Computed values

r2SCAN predicts that half-Heusler LuNiSb (F-43m) has a ΔE_hull of 0.0 meV/atom, an atomization energy per atom of 4.80 eV/atom, a density of 9.79 g/cm3 and a formation energy E_f calculated with spin–orbit coupling (SOC) of -0.956 eV/atom. r2SCAN predicts that KMnSe₂O₈ (P1̄) has a specific heat cv at 298 K of 0.582 kJ/(kg K). r2SCAN predicts that the (115) surface of MnNi15Zn4 (P4/mmm) has a *H₂O adsorption energy ΔE from r2SCAN of -0.55 eV, a *NH₃ adsorption energy ΔE from r2SCAN of -0.83 eV and a r²SCAN relative adsorption energy ΔΔE_ads(H₂O − NH₃) of 0.28 eV. r2SCAN gives Pd₆Mg₅Sb (Cmmm) a principal EFG component Vzz at the Sb site of 2.38 ×10²¹ V/m², a (Vxx − Vyy)/Vzz at the Sb site of 0.43, an unsigned quadrupole coupling constant (QCC) of Sb of 31.2 MHz and a highest-frequency Sb NQR line of 9.05 MHz. PBEsol, at the ground state's structure gives LaYB2O6 (P-1) (site: Y) an estimated energy separation from the Ce³⁺ 5d state to the conduction band minimum of 0.76 eV. r2SCAN gives CdB₂ZrS₃O₃ (P1) (remark: without LO-TO splitting) a highest phonon wavenumber at q = 0 (without LO–TO splitting) of 1286 cm-1. r2SCAN gives Al₃RhY₃Ge₂ (P6̄2m) a ρ(300 K) of 42.8 μΩ·cm. r2SCAN gives 3R-CaSi₂ (R3̄m) an imaginary part of the interband dielectric function at 0.5 eV of 0.00, an imaginary part of the interband dielectric function at 0.75 eV of 0.48, an imaginary part of the interband dielectric function at 1 eV of 2.1, an imaginary part of the interband dielectric function at 1.25 eV of 3.4, an imaginary part of the interband dielectric function at 1.5 eV of 4.3 and an imaginary part of the interband dielectric function at 2 eV of 7.4. HSE06+SOC gives valence-band holes in AlCuTe₂ (Pm) a peak τ-scaled power factor σS²/τ at room temperature of 6.8 ×10¹⁰ W/(m K² s), a peak τ-scaled power factor σS²/τ at 600 K of 25 ×10¹⁰ W/(m K² s) and a peak τ-scaled power factor σS²/τ at 900 K of 50 ×10¹⁰ W/(m K² s). r2SCAN gives GaCuPtMn (F4̄3m) a ⟨V_Bader⟩(Mn) of 10.6 Å^3, a ⟨V_Bader⟩(Pt) of 20.7 Å^3, a ⟨V_Bader⟩(Cu) of 12.4 Å^3 and a ⟨V_Bader⟩(Ga) of 12.3 Å^3. r²SCAN+U predicts that Ac2FeSnO6 (P21/c) has a ΔE_hull of 3 meV/atom, a density of 8.65 g/cm3 and a formation energy E_f calculated with spin–orbit coupling (SOC) of -2.824 eV/atom. r²SCANh gives Au₂Cd₂O₇ (Fd3̄m) a cell volume per atom of 12.0 Å³/atom. r²SCAN+rVV10 with HSE06 band edges gives P42/mnm SnO2(110) on Pm-3m LaAlO3(110), fit 2 a band offset VBM(SnO₂) − VBM(LaAlO₃) of 0.108 eV and a band offset CBM(SnO₂) − CBM(LaAlO₃) of -1.91 eV. r2SCAN predicts that Mo₃SiC₂ (P6̄m2) (ISPIN = 1) has a density of 7.99 g/cm3, an atomization energy per atom of 6.20 eV/atom and a density of states at the Fermi energy of 0.498 per eV per atom. r²SCAN+rVV10 gives amorphous In95Ge5 oxide (remark: a learned potential made the glass) a Cahill-Pohl minimum thermal conductivity at room temperature of 0.88 W/m·K, a high-temperature limit of the Cahill-Pohl minimum thermal conductivity of 0.97 W/m·K, a longitudinal sound velocity vl of 4.93 km/s and a shear sound velocity of 2.44 km/s. HSE06+D3 predicts that 2H beta-GaSe (ε_[11̄00] = -1.5%, uniaxial) has a wavenumber of the lowest-lying optical phonon at the Brillouin zone centre (negative if imaginary) of 11.68 cm-1. HSE06+D3 predicts that Al2SiTe (I-42d) (remark: with spin-orbit coupling) has a ΔE vs. competing phases of 71 meV/atom. r2SCAN predicts that Ba2Ag2TeSF2 (P4mm) has a mh* (ab plane) of 0.54 m₀. r2SCAN gives Al₆InAg₂Ca₃ (R3̄m) a maximum ρλ over the transport axes of 25.9 ×10⁻¹⁶ Ω m². r²SCAN+rVV10 predicts that Rb2LaNpSe4 (P2/m) has a net spin moment of 0.00 Bohr magnetons per atom. PBEsol+SOC predicts that SnAgLu (P6̄2m) has a TCR at room temperature of 0.35 % per K, a resistivity ρ at T = 77 K of 7.6 μΩ·cm, a lowest 8 nm nanowire resistivity among the three axes at room temperature of 45 μΩ·cm, a current-weighted carrier mean free path ℓ (300 K) of 17 nm, a τ_Drude (300 K) of 33 fs and an electronic thermal conductivity LσT at room temperature (Wiedemann–Franz) of 20 W/m·K. HSE06+SOC gives valence-band holes in CdCON₂H₄Cl₂ (P1̄) (remark: The holes are so heavy that they may hop rather than move in bands, which the calculation assumes) a peak τ-scaled power factor σS²/τ at room temperature of 6.1 ×10¹⁰ W/(m K² s), a peak τ-scaled power factor σS²/τ at 600 K of 5.9 ×10¹⁰ W/(m K² s) and a peak τ-scaled power factor σS²/τ at 900 K of 6.1 ×10¹⁰ W/(m K² s). r2SCAN predicts that NbMo (Cmmm) has a bulk modulus B of 224 GPa. r2SCAN predicts that Cs2K2Au2O (C2/m) has a mean Bader effective charge QB of Cs of 0.75 e, a mean Bader effective charge QB of K of 0.79 e, a mean Bader effective charge QB of Au of -0.82 e and a mean Bader effective charge QB of O of -1.45 e.